According to DFT (r2SCAN), IrSiS (P21) (remark: signs depend on the cell's orientation) has a d22 coefficient for second-harmonic generation of 127 pm/V, a d16 coefficient for second-harmonic generation of 17.7 pm/V, a d23 coefficient for second-harmonic generation of -4.71 pm/V and a d14 coefficient for second-harmonic generation of 1.75 pm/V. According to DFT (r2SCAN), NH6PO4 (I-42d) (remark: signs depend on the cell's orientation) has a d14 coefficient for second-harmonic generation of 0.62 pm/V. At the DFT (r2SCAN) level, Bi2ZnB2O7 (Pba2) (remark: signs depend on the cell's orientation) shows a d32 coefficient for second-harmonic generation of -1.52 pm/V, a d33 coefficient for second-harmonic generation of 0.16 pm/V and a d31 coefficient for second-harmonic generation of -0.16 pm/V. According to DFT (r2SCAN), Ba2Nb2O7 (Cmc21) (remark: signs depend on the cell's orientation) has a d33 coefficient for second-harmonic generation of 6.57 pm/V, a d31 coefficient for second-harmonic generation of 4.62 pm/V and a d32 coefficient for second-harmonic generation of -1.15 pm/V. At the DFT (r2SCAN) level, Cu4TiS4 (I-42m) (remark: signs depend on the cell's orientation) shows a d14 coefficient for second-harmonic generation of 108 pm/V. At the DFT (r2SCAN) level, Sc3AsO7 (C2221) (remark: signs depend on the cell's orientation) shows a d14 coefficient for second-harmonic generation of 0.04 pm/V. According to DFT (r2SCAN), Zn2SnGeN4 (I-4) (remark: signs depend on the cell's orientation) has a d31 coefficient for second-harmonic generation of -5.38 pm/V and a d14 coefficient for second-harmonic generation of -1.62 pm/V. According to DFT (r2SCAN), Ba3Nb6Si4O26 (P-62m) (remark: signs depend on the cell's orientation) has a d11 coefficient for second-harmonic generation of 1.43 pm/V. At the DFT (r2SCAN) level, Ti3GeO8 (C222) (remark: signs depend on the cell's orientation) shows a d14 coefficient for second-harmonic generation of 6.76 pm/V. According to DFT (r2SCAN), YMgCuP2 (P3m1) (remark: signs depend on the cell's orientation) has a d33 coefficient for second-harmonic generation of -29.1 pm/V, a d22 coefficient for second-harmonic generation of 20.7 pm/V and a d31 coefficient for second-harmonic generation of -14.6 pm/V. According to DFT (r2SCAN), InPSeS3 (P1) (remark: signs depend on the cell's orientation) has a d31 coefficient for second-harmonic generation of -26.7 pm/V, a d14 coefficient for second-harmonic generation of -26.3 pm/V, a d32 coefficient for second-harmonic generation of 25.2 pm/V, a d23 coefficient for second-harmonic generation of -8.21 pm/V, a d11 coefficient for second-harmonic generation of -6.78 pm/V and a d22 coefficient for second-harmonic generation of -4.82 pm/V. At the DFT (r2SCAN) level, Cu2BeGeS4 (I-42m) (remark: signs depend on the cell's orientation) shows a d14 coefficient for second-harmonic generation of 18.1 pm/V. According to DFT (r2SCAN), ZnInAlTeSe3 (P1) (remark: signs depend on the cell's orientation) has a d14 coefficient for second-harmonic generation of 36.8 pm/V, a d32 coefficient for second-harmonic generation of 9.72 pm/V, a d11 coefficient for second-harmonic generation of 8.13 pm/V, a d13 coefficient for second-harmonic generation of 5.79 pm/V, a d31 coefficient for second-harmonic generation of -4.68 pm/V and a d22 coefficient for second-harmonic generation of 4.31 pm/V. According to DFT (r2SCAN), Cu3VSe2S2 (Cmm2) (remark: signs depend on the cell's orientation) has a d33 coefficient for second-harmonic generation of -8.23 pm/V, a d32 coefficient for second-harmonic generation of -6.22 pm/V and a d31 coefficient for second-harmonic generation of 5.28 pm/V. According to DFT (r2SCAN), Ba4SnTe5 (I4) (remark: signs depend on the cell's orientation) has a d33 coefficient for second-harmonic generation of 40.5 pm/V and a d31 coefficient for second-harmonic generation of 8.94 pm/V. According to DFT (r2SCAN), CeHf7O16 (P1) (remark: signs depend on the cell's orientation) has a d16 coefficient for second-harmonic generation of -5.15 pm/V, a d23 coefficient for second-harmonic generation of 3.82 pm/V, a d13 coefficient for second-harmonic generation of 3.10 pm/V, a d12 coefficient for second-harmonic generation of -2.93 pm/V, a d11 coefficient for second-harmonic generation of 1.97 pm/V and a d31 coefficient for second-harmonic generation of -1.43 pm/V. At the DFT (r2SCAN) level, tetragonal BaTiO3 (P4mm) (remark: signs depend on the cell's orientation) shows a d31 coefficient for second-harmonic generation of 11.4 pm/V and a d33 coefficient for second-harmonic generation of 7.97 pm/V.